| formula | symmetry | system | method | ε_zz (z normal to the (0001) plane) [%] |
|---|---|---|---|---|
| ScZn2 | P6/mmm | -3% biaxial strain in the (0001) plane | r²SCAN | 2.380 |
| Ca₂BaSeO₆ | R-3 | +2% isotropic strain within the (0001) plane | r²SCAN | -1.042 |
| Sn4Ge5Si5 | R3m | +2% biaxial strain in the (0001) plane | r²SCAN | -0.802 |
| Si₃GeSn₂ | P3m1 | -1% isotropic strain within the (0001) plane | r²SCAN | 0.345 |
| InCuHf | P-62m | +0.5% isotropic strain within the (0001) plane | r²SCAN | -0.561 |